r²SCAN gives trigonal Sr3Cu4As4 (P-3m1) a formation energy of -0.75 eV/atom.

r²SCAN+U predicts that Ac4Co3FeO12 (P-1) has a net magnetic moment of 0.45 μB/atom.

r²SCAN gives monoclinic Ba2Pd3Al9 (C2/c) a mean Bader charge (Ba) of 0.96 e, a mean Bader charge (Pd) of -2.57 e and a mean Bader charge (Al) of 0.64 e.

r²SCAN gives orthorhombic K2ZnGeO4 (Pca2_1) a mean Bader charge (K) of 0.85 e, a mean Bader charge (Zn) of 1.31 e, a mean Bader charge (Ge) of 2.40 e and a mean Bader charge (O) of -1.35 e.

r²SCAN predicts that ZrTaNb2 (Fm-3m) has a wavelength (dip in reflectance) of 540 nm and a reflectance (dip in reflectance) of 40 %.

r²SCAN gives orthorhombic Y3Pd3Al8 (Immm) a permittivity at 633 nm (ε1) of -5.5 and a permittivity at 633 nm (ε2) of 22.

r²SCAN gives tetragonal MoCuZn (P4mm) a resistivity times mean free path, ρλ (along c) of 14.97 10⁻¹⁶ Ω m².

r²SCAN predicts that monoclinic TaPd2Au6 (C2/m) has a reflectance (450 nm) of 65 %, a reflectance (550 nm) of 59 %, a reflectance (633 nm) of 54 % and a reflectance (650 nm) of 55 %.

r²SCAN predicts that tetragonal Zr3Mn2Fe (P4/mmm) has a mean Bader charge (Zr) of 1.02 e, a mean Bader charge (Mn) of -0.88 e and a mean Bader charge (Fe) of -1.30 e.

r²SCAN predicts that cubic ScIrCuIn (F-43m) has a nearest neighbours (Ir–In) of 2.78 Å and a nearest neighbours (Sc–Cu) of 2.78 Å.

HSE06 with spin–orbit coupling gives holes in Cd4BeSe5 (I-4) a Seebeck coefficient at 300 K (doping 1e+18 per cm³) of 510 μV/K, a Seebeck coefficient at 300 K (doping 1e+19 per cm³) of 315 μV/K, a Seebeck coefficient at 300 K (doping 1e+20 per cm³) of 140 μV/K and a Seebeck coefficient at 300 K (doping 1e+21 per cm³) of 46 μV/K.

r²SCAN with HSE06 band edges gives Cr on Ti's site in TiO2-II (Pbcn) a transition level above valence band (+2/+1) of 1.43 eV, a transition level below conduction band (+2/+1) of 2.76 eV, a transition level above valence band (+1/0) of 1.57 eV, a transition level below conduction band (+1/0) of 2.62 eV, a transition level above valence band (0/-1) of 1.90 eV and a transition level below conduction band (0/-1) of 2.29 eV.

r²SCAN+U predicts that tetragonal Rb3NiF7 (P4/mbm) has a shear modulus of 13.4 GPa, a Young's modulus of 35.2 GPa, a Poisson ratio of 0.31, a density of 4.05 g/cm³, a hydrostatic bulk modulus of 30.8 GPa and a universal anisotropy index of 2.8.

r²SCAN predicts that Ir5In2Sn5 (I4mm) has a bulk modulus of 155 GPa.

r²SCAN gives the (001) face of monoclinic Sr3Zn3Al (C2/m) (top layer SrZn, then SrZn and Sr) a work function of 2.67 eV.

HSE06 predicts that a F-on-O substitution in non-crystalline Nb28.57O71.43 (mean across sites) (remark: this method failed its lab check; a learned potential made the glass) has a transition level above valence band (+1/0) of 3.93 eV, a transition level below conduction band (+1/0) of 0.38 eV, a transition level above valence band (0/-1) of 3.92 eV and a transition level below conduction band (0/-1) of 0.39 eV.